We ran r²SCAN on YFe3Si2 (space group P6/mmm) and found that its ρ is 6.03 g/cm3, its energy relative to competing phases is 35 meV per atom, its cohesive energy is 5.03 eV per atom and its N(EF) is 0.20 per eV per atom.
When Mn6Fe7 (space group R3m) is calculated with r²SCAN, the ρ is 7.21 g/cm3, the energy relative to competing phases is 70 meV per atom, the cohesive energy is 3.93 eV per atom and the N(EF) is 0.60 per eV per atom.